First-principles data

compound & symmetry & system & method & result \\
\hline
CuFeAlO4 & P4122 & - & r2SCAN+U & volume 10.0 Å³/atom \\
barium niobium oxide (Ba$_{2}$Nb$_{2}$O$_{7}$) & C2/m & - & r2SCAN & bulk modulus (K) 48.5 GPa \\
GaAl$_{2}$As$_{2}$Sb & Imm2 & (010) in-plane biaxial strain of +2.4% & r2SCAN & strain-induced change in total energy 12.59 meV/atom; mean in-plane stress σ$_{∥}$ (positive = tensile) 3.313 GPa \\
LaRh3Ga2 & P6/mmm & (0001) surface, ending in LaGa2 over 3 Rh & r2SCAN & WF 3.78 eV \\
LiZn(CO$_{3}$)(OH) & Pmn2$_{1}$ & - & r2SCAN & 44 component of the elastic stiffness tensor in Voigt notation 23.8 GPa; 55 component of the elastic stiffness tensor in Voigt notation 5.6 GPa; 66 component of the elastic stiffness tensor in Voigt notation 7.6 GPa \\
C$_{10}$H$_{13}$NO$_{2}$S & P$\bar{1}$ & - & r2SCAN+rVV10 & electron effective mass 5.10 m_e \\
LaHICl & P6$_{3}$mc & - & r2SCAN+rVV10 & lanthanum phonon band centre 123 cm^-1; hydrogen phonon band centre 920 cm^-1; iodine phonon band centre 87 cm^-1; chlorine phonon band centre 163 cm^-1 \\
Hg$_{7}$InS$_{6}$Cl$_{5}$ & P$\bar{1}$ & - & optB86b-vdW & E$_{f}$ -0.52 eV/atom \\
Ba5SnS6 & C2/m & -1.5% biaxial strain in the (100) plane & r2SCAN & volume 31.3 Å³/atom \\
yttrium indium sulfide (Y$_{2}$InS) & R3m & - & r2SCAN+rVV10 & E$_{f}$ -1.39 eV/atom \\
cesium iridium sulfide (CsIr$_{5}$S$_{8}$) & C2/m & temperature: 600, bands: hse06, carriers: holes, doping: 19 & r2SCAN's bands fitted to HSE06's (with spin-orbit coupling) & electronic band gap used (HSE06 hybrid functional, spin-orbit effects included) 1.64 eV \\
potassium silver oxide (KAgO) & I4/mmm & - & DD-r2SCANH with spin-orbit coupling & computed electronic band gap 3.89 eV \\